With DFT (PBEsol), we obtain for In$_2$Al$_2$Cu$_2$Ag (Amm2) (remark: doubtful: the cell and its end members may not have kept one structure) an E$_{mix}$ (ref. AgCu$_2$Al$_4$ and AgCu$_2$In$_4$, both I4mm) of 62.64 meV atom⁻¹.